Simulation summary

According to PBEsol, L10 NiCu has a unit-cell volume of 21.59 Å³ and a number of atoms in the cell of 2.
At the PBEsol level, the hafnium nickel oxide Hf3NiO (Cmcm) shows a cell volume V (20 atoms) of 302.4 Å³.
At the SG4 level, the calcium cadmium germanide CaCdGe (P4/nmm) shows a unit cell volume (Z = 2) of 138.9 Å³ and a volume per atom of 23.14 Å³.
According to optB88-vdW, V2ZnN (R-3m) has a volume of the conventional unit cell (hexagonal axes, Z = 3) of 140.7 Å³.
At the PBE level, zinc-blende GaSb (F-43m) shows a unit cell volume of 239.9 Å³ and a number of atoms in the cell of 8.
According to r2SCAN, Sr3GaN3 (P63/m) has a unit cell volume of 268.4 Å³ and a number of formula units Z of 2.
At the HSEsol level, the scandium zinc carbide Sc3ZnC (Pm-3m) shows a unit cell volume of 89.16 Å³ and a number of atoms in the cell of 5.
According to PBEsol, PtSc2SnO6 (R3) has a cell volume (hexagonal axes, 30 atoms) of 363.5 Å³.